Hg2CaO3 in Pmmn, No. 59 | the learned potential PET-MAD, at its own relaxed structure and not DFT's | volume after relaxation with a machine learning potential: 15.76 Å³/atom | formation energy from a machine learning potential at its own optimized geometries: -1.342 eV/atom | ΔE_MLIP vs. competing phases (all phases MLIP-relaxed): 73 meV/atom
RuBaAsF in P4/nmm, No. 129 | DFT-r2SCAN | compression modulus: 79 GPa